First-principles data

Q: What does DFT-PBEsol give for tetragonal ZrS2 in P4_2/nmc?
A: The volume of the unit cell is 120.2 Å³ and the number of atoms in the cell is 6.